{"formula": "spinel lithium zinc chloride", "case": "holes", "xc": "r2SCAN + spin-orbit coupling", "absolute Seebeck coefficient S(T = 300 K) at doping level N = 1e+18 cm⁻³ [uV/K]": 720, "absolute Seebeck coefficient S(T = 300 K) at doping level N = 1e+19 cm⁻³ [uV/K]": 521, "absolute Seebeck coefficient S(T = 300 K) at doping level N = 1e+20 cm⁻³ [uV/K]": 326, "absolute Seebeck coefficient S(T = 300 K) at doping level N = 1e+21 cm⁻³ [uV/K]": 144}
{"formula": "PtK2", "sg": "Fm-3m, no. 225", "case": "holes", "xc": "HSE06 + spin-orbit coupling", "remark": "The holes are so heavy that they may hop rather than move in bands, which the calculation assumes", "absolute Seebeck coefficient S(T = 300 K) at doping level N = 1e+18 cm⁻³ [uV/K]": 824, "absolute Seebeck coefficient S(T = 300 K) at doping level N = 1e+19 cm⁻³ [uV/K]": 626, "absolute Seebeck coefficient S(T = 300 K) at doping level N = 1e+20 cm⁻³ [uV/K]": 428, "absolute Seebeck coefficient S(T = 300 K) at doping level N = 1e+21 cm⁻³ [uV/K]": 233}
{"formula": "potassium nitrite", "sg": "Cm, no. 8", "case": "holes", "xc": "r2SCAN + spin-orbit coupling", "absolute Seebeck coefficient S(T = 300 K) at doping level N = 1e+18 cm⁻³ [uV/K]": 726, "absolute Seebeck coefficient S(T = 300 K) at doping level N = 1e+19 cm⁻³ [uV/K]": 528, "absolute Seebeck coefficient S(T = 300 K) at doping level N = 1e+20 cm⁻³ [uV/K]": 331, "absolute Seebeck coefficient S(T = 300 K) at doping level N = 1e+21 cm⁻³ [uV/K]": 148}
{"formula": "BS2F3", "sg": "C2/c", "case": "electrons", "xc": "HSE06 + spin-orbit coupling", "absolute Seebeck coefficient S(T = 300 K) at doping level N = 1e+18 cm⁻³ [uV/K]": -695, "absolute Seebeck coefficient S(T = 300 K) at doping level N = 1e+19 cm⁻³ [uV/K]": -497, "absolute Seebeck coefficient S(T = 300 K) at doping level N = 1e+20 cm⁻³ [uV/K]": -300, "absolute Seebeck coefficient S(T = 300 K) at doping level N = 1e+21 cm⁻³ [uV/K]": -116}